With rMGGAC, we obtain for a (100) film of LaRhPdSbAs (about 9 Å thick (on the ordered crystal's own axes)) a computed Eg of 0.00 eV.

Calculations on the neutral Ru vacancy (VRu) in YRu2GeP (I4mm) (relative to the pure elements, supercell of 25 atoms) with PET-OMat-S (machine-learned potential) yield a defect formation energy of 1.55 eV.

With r2SCAN+rVV10, we obtain for Na2WS4 (I-42m) a tungsten 5d occupation number per atom of 4.6, a sulfur 3p occupation number per atom of 4.6 and an occupied S 3p band center relative to the valence band maximum of -2.03 eV.

With r²SCAN, we obtain for MnCu3 (Pm-3m) an average volume per atom of 12.4 Å³/atom.

With r²SCAN, we obtain for CaRu2Sb3 (Cmcm) a Ca 3d partial density of states at the Fermi level per eV per Ca atom of 0.24, a Ru 4d partial density of states at the Fermi level per eV per Ru atom of 0.72, a Sb 5s partial density of states at the Fermi level per eV per Sb atom of 0.023 and a Sb 5p partial density of states at the Fermi level per eV per Sb atom of 0.32.

Calculations on the (100) surface of BaHgAsF (P4/nmm) (8.9 Å film) with WC (remark: doubtful: it includes the strain energy of another functional's geometry) yield an E_surf of 0.50 J/m2.

Calculations on NiRu2B2 (P4/mbm) with r²SCAN yield a shear modulus of 140 GPa, a Young's modulus E of 369 GPa, a Poisson's ratio ν of 0.31, a ρ of 9.74 g/cm^3, a bulk modulus (K) of 331 GPa and a universal anisotropy index A^U of 0.17.

With r2SCAN shifted to the HSE06 gap, we obtain for α-Cu2V2O7 a real part of the refractive index for E ∥ a at 589 nm of 2.18, a refractive index nb at 589 nm of 2.23 and a RI at 589 nm (along c) of 2.32. Experiment gives Cu2V2O7 (β, C2/c) a refractive index of 2.055 (at 589 nm).

Calculations on ordered In0.25Al0.75Se (P63mc) with rVV10 (remark: doubtful) yield an electron effective mass of 0.44 m0.

With HSE06 with spin–orbit coupling, we obtain for In0.875Al0.125Sb/In0.6875Ga0.3125Sb on In0.875Al0.125Sb(001) (remark: a layer has next to no gap) a barrier height for electrons going from In0.875Al0.125Sb to In0.6875Ga0.3125Sb of -0.245 eV, a barrier height for holes going from In0.875Al0.125Sb to In0.6875Ga0.3125Sb of -0.109 eV, a computed bandgap of In0.875Al0.125Sb of 0.305 eV and a computed bandgap of In0.6875Ga0.3125Sb of -0.048 eV.

With HSEsol, we obtain for Cs2PdSe2 (Immm) an average volume per atom of 31.2 Å³/atom.

Calculations on ordered W0.5Mo0.5Pt (Cmmm) with PET-OMAD-S (machine-learned potential) yield an average volume per atom of 15.0 Å³/atom.